Crystal	Space group	Method	Result
monoclinic ordered Mg0.125Zn0.875Se	C2, #5	DFT (r2SCAN)	unit cell volume 740.8 Å³; number of atoms in the cell 32; volume per atom 23.15 Å³
SnGe4Si7	P3m1	GFN1-xTB (tight binding)	unit cell volume 280.1 Å³; number of atoms in the cell 12
orthorhombic ZrSSe	Pmn21, #31	rVV10	unit cell volume (12 atoms) 299.8 Å³
orthorhombic Al6Cu5Pt	Cmmm, #65	DFT (r2SCAN)	unit cell volume 315.4 Å³; number of formula units Z 2
tetragonal SnPbLi2S2Se2	P-421m, #113	DFT (r2SCAN)	unit cell volume (Z = 2) 402.8 Å³
tetragonal AlGa2As3	I-4m2, #119	PET-OMat-S+D3(BJ) (machine-learned potential)	unit cell volume 274.7 Å³; number of atoms in the cell 12; volume per atom 22.89 Å³
Ba3NP	P63/mmc	rev-vdW-DF2	unit cell volume (Z = 2) 304.5 Å³; volume per atom 30.45 Å³
FrTlMnF5	Pmmm	DFT (PBEsol)	unit cell volume 162.3 Å³; number of atoms in the cell 8
monoclinic Ni2VTi2Zr3	C2, #5	DFT (r2SCAN)	unit cell volume (16 atoms) 267.8 Å³
orthorhombic AgCuBa4Si6	Fmm2, #42	SevenNet-0 (machine-learned potential)	unit cell volume (48 atoms) 1258 Å³
C15 Laves phase Pt2Ba	-	PET-MAD-S 1.6 (machine-learned potential)	unit cell volume 510.6 Å³; number of atoms in the cell 24
rhombohedral Zn3HgSTe3	R3m, #160	DFT (PBEsol)	unit cell volume (hexagonal axes) 653.8 Å³; number of formula units Z 3; volume per atom 27.24 Å³
hexagonal Hf2GeN	P63/mmc, #194	DFT (PBEsol)	unit cell volume (Z = 2) 119.3 Å³
cubic NiPtMo2Si2	F-43m, #216	PET-OMat-S (machine-learned potential)	unit cell volume 1526 Å³; number of formula units Z 16; volume per atom 15.89 Å³
monoclinic SnLiKS2	C2/m, #12	PET-OMAD-S (machine-learned potential)	unit cell volume 519.0 Å³; number of formula units Z 4; volume per atom 25.95 Å³
SnSi3C4	Pmm2	rev-vdW-DF2	unit cell volume (8 atoms) 119.6 Å³
rhombohedral Co4CaO8	R-3m, #166	PET-OMat-S (machine-learned potential)	unit cell volume (hexagonal axes) 455.6 Å³; number of atoms in the cell 39; volume per atom 11.68 Å³
cubic BiSn	Fm-3m, #225	PET-OMat-S (machine-learned potential)	unit cell volume (Z = 4) 256.6 Å³; volume per atom 32.08 Å³
monoclinic Gd3ONSe2	C2/m, #12	DFT (r2SCAN)	unit cell volume (28 atoms) 600.0 Å³
rhombohedral AsSb	R3m, #160	DFT (r2SCAN)	unit cell volume (hexagonal axes, 6 atoms) 158.9 Å³; volume per atom 26.48 Å³
cubic zirconium dodecaboride (ZrB12)	Fm-3m, #225	DFT (PBEsol)	unit cell volume 399.4 Å³; number of atoms in the cell 52
NiIr	P4/mmm	DFT (PBE)	unit cell volume 25.51 Å³; number of formula units Z 1
monoclinic PdZr4Si4	C2/m, #12	DFT (r2SCAN)	unit cell volume (18 atoms) 311.4 Å³
tetragonal GaNi2HfAs	I4mm, #107	DFT (PBEsol)	unit cell volume (10 atoms) 144.3 Å³; volume per atom 14.43 Å³